Calculations on RbGaSbH (P3m1) with DFT (r2SCAN) yield a volume of the conventional unit cell (Z = 1) of 105.5 Å³.